DFT results

crystal  symmetry  functional  remark  result
SbSnV  Fmmm, no. 69  DFT (r2SCAN)  The state that began with all its spins parallel has moments of quite other sizes, and lies 156 meV per spin above this order in r2SCAN, which is far less than in the model. So its spins don't follow the model, and none of these values can be relied on  site-averaged V spin moment (incl. induced contributions) 1.69 μ_B
KNaGdTaO5  P4/nmm  DFT (r2SCAN)  -  site-averaged Gd spin moment (incl. induced contributions) 7 μ_B
Ca2MgIrO6  P21/c  DFT (r2SCAN)  -  site-averaged Ir spin moment (incl. induced contributions) 2.82 μ_B
Ag$_{2}$EuF$_{2}$SrTe$_{2}$  P4mm, no. 99  r2SCAN+U  -  site-averaged Eu spin moment (incl. induced contributions) 6.99 μ_B